La4CuAu3 (space group Pmm2); r2SCAN; compression modulus 65 GPa
BaY2ZnO5 (space group Pnma); r²SCAN+rVV10; static relative permittivity 18.4; vs measured: static permittivity 15.4 (ceramic, microwave frequency)
Ag4AuZn8 (space group Pmm2); r2SCAN; ρ × λ (worst axis) 18.2 ×10⁻¹⁶ Ω m²
NiTa2Te2O10 (space group P-1), at 300 K; r²SCAN+U; cubic anharmonic force as a percentage of the harmonic force at classical thermal displacements 14; percent 4-phonon contribution to τ⁻¹ of heat-carrying phonons 6; off-diagonal contribution to lattice thermal conductivity in percent 8
P-4m2 AlInP2(100) [zincblende (110)] on Pnma SrZrO3(010), fit 4; r²SCAN+rVV10 with HSE06 band edges; VBO (AlInP2 − SrZrO3) 3.33 eV; CBO (AlInP2 − SrZrO3) 0.216 eV
Bi2MnCrO6 (space group P1); r²SCAN+U; stiffness coefficient c44 66.5 GPa; stiffness coefficient c55 61.9 GPa; stiffness coefficient c66 73.5 GPa; stiffness coefficient c14 -22.3 GPa; stiffness coefficient c15 -5.5 GPa; stiffness coefficient c16 7.1 GPa
CaAu4Al4 (space group P42/nmc); r2SCAN; size of the Al NMR quadrupolar coupling CQ 3.26 MHz; Al NQR frequency ν_NQR (highest line) 0.940 MHz
TbBS3 (space group Pna21); r2SCAN; ΔEf -1.44 eV atom⁻¹
La2Zn3Al6 (space group P-62m); r2SCAN (remark: metallic, and in good metals electrons carry most of the heat); K/μ 1.21; longitudinal speed of sound 5.85 km/s; transverse speed of sound 3.67 km/s; average sound velocity 4.04 km/s; Debye temp. 441 K; minimum lattice thermal conductivity 0.99 W m-1 K-1
ZnAl2Se4 (space group I-4), Se vacancy; DD-RSH-CAM; trap level Et − Ev (0/2+) 1.66 eV; trap depth Ec − Et (0/2+) 2.25 eV
K2Hf2O5 (space group Pnna), calculated at 300 K; r2SCAN; lattice heat conductivity 1.8 W m-1 K-1; κ_lat without phonon-isotope scattering 1.8 W m-1 K-1; lattice thermal conductivity at a grain size of 100 nm 1.5 W m-1 K-1; lattice component of thermal diffusivity 0.80 mm²/s; constant-volume volumetric heat capacity ρc_v 2.27 MJ/(m³ K); anharmonic linewidth/frequency (heat-capacity-weighted, %) 4.7
FeTi4(PO4)6 (space group P-1), calculated at 300 K; r²SCAN+U; phonon frequency below which 50% of the heat is carried for a grain size of 100 nm 75 cm^-1; phonon frequency below which 90% of the heat is carried for a grain size of 100 nm 318 cm^-1
CuAlCOCl4 (space group P-1); r²SCAN+rVV10 and r²SCAN; strongest infrared line wavenumber 2159 cm^-1; maximum IR mode intensity 797 km/mol; total IR intensity 1848 km/mol; ωLO,max 2177 cm^-1
TiTaIrNi5 (space group Pmm2); SCAN (remark: doubtful: the average over energy may be far from the value at the Fermi level itself, and can even change the other way); average DOS within approximately ±0.2 eV of the Fermi level 0.294 states/eV per atom
a-SiO2/mostly crystalline HfO2 interface with a 75/25 Lu/Dy mixed-oxide layer; r2SCAN (remark: a learned potential made the glass); ΔVT -0.384 V; thickness gain 2.453 angstrom; formation energy per cation from the crystalline oxide 0.097 eV
C3H16F7N (space group P63); r²SCAN+rVV10; first-neighbor distance r(H–F) 0.96 angstrom; first-neighbor distance r(H–N) 1.02 angstrom; first-neighbor distance r(C–H) 1.08 angstrom